Computed values

La3SbAsN (P21/m, #11) by r2SCAN+rVV10 → mean Bader basin volume (La) 25.6 Å³, mean Bader basin volume (Sb) 52.8 Å³, mean Bader basin volume (As) 38.7 Å³, mean Bader basin volume (N) 17.1 Å³